compound & case & theory & remark & ε_vert(-2→-1) − E_VBM [eV] & EC − Et, vertical transition -2 → -1 [eV] \\
\hline
non-crystalline La2O3 & C replacing O, mean across sites & HSE06 & this method missed its lab check; a learned potential made the glass & 2.42 & 2.35 \\